Task: estimate the DFT-r2SCAN result for RuNa₃O₄ (No. 12) (at T = 300 K).
Answer: frequency ω at which the normalized cumulative κ_L of 100 nm grains reaches 50% 71 cm-1 and frequency ω at which the normalized cumulative κ_L of 100 nm grains reaches 90% 250 cm-1

Task: estimate the DFT-r2SCAN result for Ru₂TcHf₃ (No. 123).
Answer: g(E_F) 0.33 per eV per atom